With r2SCAN, harmonic, at constant volume, we obtain for Ho2NiAl3 in R-3m (element: Ni) a harmonic vibrational heat capacity at 298 K calculated with r2SCAN of 138.6 J/(mol K).